{"formula": "SrCuTeO6", "sg": "#163", "case": "(0001) in-plane biaxial strain of +0.8%", "xc": "PBEsol+DMFT", "electronic heat capacity coefficient γ [mJ/(mol K²)]": 13.113}
{"formula": "Rb2PbO3", "sg": "#36", "xc": "r²SCAN", "vibrational entropy (50 K) [J/(mol K)]": 34.2, "vibrational entropy (100 K) [J/(mol K)]": 83.4, "vibrational entropy (200 K) [J/(mol K)]": 154.8, "vibrational entropy (298 K) [J/(mol K)]": 205.2, "vibrational entropy (600 K) [J/(mol K)]": 303.0, "vibrational entropy (1000 K) [J/(mol K)]": 377.4}
{"formula": "Ti3FeNi12", "sg": "P4/mmm", "xc": "r²SCAN", "energy above hull [meV/atom]": 19, "cohesive energy [eV/atom]": 5.02, "states at Fermi level [per eV per atom]": 0.27, "unenhanced Sommerfeld coefficient [mJ/(mol K²)]": 10.1, "density [g/cm³]": 8.33}
{"formula": "CaLa5Al3", "sg": "#193", "xc": "r²SCAN", "energy above hull [meV/atom]": 35, "cohesive energy [eV/atom]": 3.91, "states at Fermi level [per eV per atom]": 0.97, "unenhanced Sommerfeld coefficient [mJ/(mol K²)]": 20.61, "density [g/cm³]": 4.95}